Computed values

crystal	space group	method	result
HgGaSSe	#160	LDA	cell volume (hexagonal axes) 543.9 Å³; number of atoms in the cell 24
CuAg₂Ni₃O₆ (copper silver nickel oxide)	#12	CHGNet 0.3.0 (machine-learned potential)	cell volume (24 atoms) 281.0 Å³
KP₃I₄	#2	r2SCAN+rVV10	cell volume (16 atoms) 561.8 Å³
Ta-Rh-Ni compound TaRh₂Ni	#139	r2SCAN	cell volume 111.1 Å³; number of formula units Z 2; volume per atom 13.89 Å³
YAg₃PdO₄ (yttrium silver palladium oxide)	#62	r2SCAN	cell volume 535.0 Å³; number of formula units Z 4; volume per atom 14.86 Å³
HfTa2B2	Immm	r2SCAN	cell volume 146.4 Å³; number of atoms in the cell 10
Ir-Cu compound IrCu	#123	PBE	cell volume 26.89 Å³; number of atoms in the cell 2
Gd-Ag compound GdAg₂	#74	r2SCAN	cell volume (12 atoms) 266.9 Å³; volume per atom 22.24 Å³
ZrNb5	Cmmm	r2SCAN	cell volume 225.5 Å³; number of formula units Z 2; volume per atom 18.79 Å³
PbWO4	P21/m	HSE06	cell volume 260.5 Å³; number of formula units Z 2; volume per atom 21.71 Å³
CsRbPdHgI6	P4/nmm	MACE-MPA-0 (machine-learned potential)	cell volume 911.1 Å³; number of formula units Z 2; volume per atom 45.56 Å³
BiScAl2O6	I-42m	PBE	cell volume 207.7 Å³; number of formula units Z 2
CaMgS₂ (calcium magnesium sulfide)	#166	r2SCAN+rVV10	cell volume (hexagonal axes, Z = 3) 240.7 Å³
AlCl₂I	#12	MACE-MPA-0+D3(BJ) (machine-learned potential)	cell volume (Z = 4) 544.3 Å³; volume per atom 34.02 Å³
InAlSTe	#6	PET-OMAD-S+D3(BJ) (machine-learned potential)	cell volume 188.0 Å³; number of formula units Z 2
η-AuSn4	Ccce	PET-MAD-S 1.6 (machine-learned potential)	cell volume 511.7 Å³; number of atoms in the cell 20; volume per atom 25.58 Å³
Nb-Ta-W compound NbTaW	#74	MACE-MPA-0 (machine-learned potential)	cell volume (12 atoms) 216.9 Å³
Sr3SSe2	Immm	r2SCAN-L	cell volume (Z = 2) 354.1 Å³
Bi₃Ta₂N₃O₄	#119	MACE-MPA-0 (machine-learned potential)	cell volume (Z = 2) 337.1 Å³; volume per atom 14.05 Å³
WMoO₆ (tungsten molybdenum oxide)	#38	vdW-DF2	cell volume 239.4 Å³; number of atoms in the cell 16
Sc₂Zr₅O₁₃ (scandium zirconium oxide)	#146	HSE06	cell volume (hexagonal axes, Z = 6) 1366 Å³; volume per atom 11.38 Å³
HgZn2S2Se	Cm	r2SCAN	cell volume 270.6 Å³; number of atoms in the cell 12; volume per atom 22.55 Å³
Ru2Fe4CoNi5	I4mm	PET-OMat-S (machine-learned potential)	cell volume (Z = 2) 280.1 Å³
TaFeRu2	P4/mmm	PBEsol	cell volume (4 atoms) 54.80 Å³; volume per atom 13.70 Å³
alpha-quartz silica	-	CHGNet 0.3.0 (machine-learned potential)	cell volume 124.4 Å³; number of atoms in the cell 9
CdHgSe₂ (cadmium mercury selenide)	#115	PBE	cell volume (4 atoms) 122.5 Å³
Pb₂ZrSnO₆ (lead zirconium tin oxide)	#107	PBE	cell volume (20 atoms) 291.3 Å³; volume per atom 14.57 Å³
LaAgS₂O₈	#164	SevenNet-0 (machine-learned potential)	cell volume 186.2 Å³; number of atoms in the cell 12
Ca-Ni-Sn compound Ca₃Ni₂Sn₇	#65	r2SCAN	cell volume (Z = 2) 579.4 Å³
Mg₂Ir₅CuB₂ (magnesium iridium copper boride)	#127	r2SCAN	cell volume (Z = 2) 254.4 Å³
Pt9ZnIn2	P4/mmm	r2SCAN	cell volume 188.5 Å³; number of atoms in the cell 12; volume per atom 15.71 Å³
Co-Cu compound CoCu₂	#187	PBEsol	cell volume (Z = 2) 66.09 Å³; volume per atom 11.02 Å³